r²SCAN gives Ca2Mg3In [No. 166] an energy above hull of 18 meV/atom, a cohesive energy of 2.22 eV/atom, a states at Fermi level of 0.59 per eV per atom, an unenhanced Sommerfeld coefficient of 8.34 mJ/(mol K²) and a density of 2.73 g/cm³. r²SCAN predicts that Tb3Cu4Sn4 [No. 71] (remark: 4f levels left out) has an energy above hull of 0.0 meV/atom, a states at Fermi level of 0.19 per eV per atom, an unenhanced Sommerfeld coefficient of 5.0 mJ/(mol K²), a density of 8.84 g/cm³ and a formation energy with spin-orbit coupling of -0.577 eV/atom. r²SCAN gives Ca2RhO4 [No. 142] an energy above hull of 48 meV/atom, a cohesive energy of 5.24 eV/atom, a states at Fermi level of 0.41 per eV per atom, an unenhanced Sommerfeld coefficient of 6.79 mJ/(mol K²) and a density of 4.74 g/cm³. r²SCAN predicts that SrThCu2Si2 [P-3m1] has an energy above hull of 0.0 meV/atom, a cohesive energy of 4.72 eV/atom, a states at Fermi level of 0.29 per eV per atom, an unenhanced Sommerfeld coefficient of 4.14 mJ/(mol K²), a density of 6.50 g/cm³ and a formation energy with spin-orbit coupling of -0.579 eV/atom. r²SCAN gives Ba3Cu6Ga5 [No. 71] an energy above hull of 104 meV/atom, a cohesive energy of 3.34 eV/atom, a states at Fermi level of 0.56 per eV per atom, an unenhanced Sommerfeld coefficient of 18.5 mJ/(mol K²) and a density of 6.59 g/cm³. r²SCAN predicts that Zn2Ga4Al3 [No. 156] has an energy above hull of 123 meV/atom, a cohesive energy of 2.66 eV/atom, a states at Fermi level of 0.35 per eV per atom, an unenhanced Sommerfeld coefficient of 7.56 mJ/(mol K²) and a density of 5.45 g/cm³. r²SCAN predicts that GaIrO4 [No. 109] has an energy above hull of 0.0 meV/atom, a cohesive energy of 4.91 eV/atom, a states at Fermi level of 0.13 per eV per atom, an unenhanced Sommerfeld coefficient of 1.80 mJ/(mol K²), a density of 8.75 g/cm³ and a formation energy with spin-orbit coupling of -1.371 eV/atom. r²SCAN predicts that Ag2AlSnS4 [No. 82] has an energy above hull of 99 meV/atom, a cohesive energy of 3.59 eV/atom, a states at Fermi level of 0.16 per eV per atom, an unenhanced Sommerfeld coefficient of 2.96 mJ/(mol K²), a density of 4.27 g/cm³ and a formation energy with spin-orbit coupling of -0.538 eV/atom.